Calculations on crystalline HfTiC2 deposited on HfSiO4, with 4.5 interfacial O atoms per nm² with r2SCAN with HSE06 band edges (remark: a learned potential made the glass; doubtful) yield a p-type SBH of 4.653 eV.